Simulation summary

With r2SCAN + spin-orbit coupling, we obtain for CB electrons in beta-B2O3 in Cmc21, #36 a maximum PF/τ at 300 K of 12 ×10¹⁰ W/(m K² s), a maximum PF/τ at 600 K of 37 ×10¹⁰ W/(m K² s) and a maximum PF/τ at 900 K of 67 ×10¹⁰ W/(m K² s).

With r2SCAN + spin-orbit coupling, we obtain for electrons in BaY2S4 in Pnma a maximum PF/τ at 300 K of 3.7 ×10¹⁰ W/(m K² s), a maximum PF/τ at 600 K of 10 ×10¹⁰ W/(m K² s) and a maximum PF/τ at 900 K of 17 ×10¹⁰ W/(m K² s).